Calculated properties

crystal; symmetry; case; method; result
AlCu; P2₁3; (110) surface; DFT-PBEsol; surface energy 1.28 J/m²
BaCu2(PO4)2·H2O; P212121; -; r2SCAN+U; "electrons per atom (filled shells, P 3p) 1.1; band centre from the valence band top (filled shells, P 3p) -5.06 eV; electrons per atom (filled shells, O 2p) 5.1; band centre from the valence band top (filled shells, O 2p) -3.06 eV"
kanonaite (AlMnO₅Si); -; -; r2SCAN+U; "electron density of states mass 8.6 m_e; effective density of conduction states at 300 K 6.3e+20 per cm³; distance to the next conduction band of its spin 0.00 eV; hole mass 2.5 m_e; hole density of states mass 2.9 m_e; effective density of valence states at 300 K 1.2e+20 per cm³"
K₄Nb₂O₂₃Si₈; P1̄; -; DFT-r2SCAN; "bulk over shear modulus 1.37; longitudinal sound speed 5.95 km/s; transverse sound speed 3.62 km/s; mean sound speed 4.00 km/s; Debye temperature 488 K; minimum lattice thermal conductivity 1.2 W/(m K)"